{"compound": "monoclinic Ag2SiS3", "space_group": "P21/c", "method": "r²SCAN", "Fröhlich α for holes": 3.2, "dimensionless Fröhlich coupling strength for conduction electrons": 1.2}
{"compound": "Mg3ZnO4", "space_group": "Cm", "method": "r²SCAN", "Fröhlich α for holes": 4.0, "dimensionless Fröhlich coupling strength for conduction electrons": 1.2}
{"compound": "orthorhombic InAlN2", "space_group": "Pna21", "method": "r²SCAN", "Fröhlich α for holes": 1.4, "dimensionless Fröhlich coupling strength for conduction electrons": 0.51}
{"compound": "Cu2O", "space_group": "Pn-3m", "method": "r²SCAN", "Fröhlich α for holes": 0.21, "dimensionless Fröhlich coupling strength for conduction electrons": 0.19}
{"compound": "α-silver gallium oxide", "method": "r²SCAN", "Fröhlich α for holes": 1.5, "dimensionless Fröhlich coupling strength for conduction electrons": 0.75}
{"compound": "orthorhombic Cu3NbSe2S2", "space_group": "Cmm2", "method": "r²SCAN", "Fröhlich α for holes": 0.11, "dimensionless Fröhlich coupling strength for conduction electrons": 0.13}
{"compound": "orthorhombic tin selenide", "space_group": "Pnma", "method": "r²SCAN", "Fröhlich α for holes": 0.49, "dimensionless Fröhlich coupling strength for conduction electrons": 0.41}